DFT results

W3V2 (R-3m)
functional: DFT-PBEsol
remark: doubtful
resistivity times mean free path, ρλ (mean over directions): 8.807 10⁻¹⁶ Ω m²

SrCu2Sn (R-3m)
functional: DFT-PBEsol
resistivity times mean free path, ρλ (mean over directions): 18.19 10⁻¹⁶ Ω m²
resistivity times mean free path, ρλ (in the basal plane): 14.89 10⁻¹⁶ Ω m²
resistivity times mean free path, ρλ (along c): 32.72 10⁻¹⁶ Ω m²
Poisson's ratio (Hill average): 0.283
longitudinal speed of sound in a polycrystal: 3.854 km/s
transverse speed of sound in a polycrystal: 2.121 km/s